monoclinic LiRhF<sub>4</sub> (P2<sub>1</sub>/c) was studied in r²SCAN+rVV10, where its magnetic moment equals 0.00 μB per formula unit.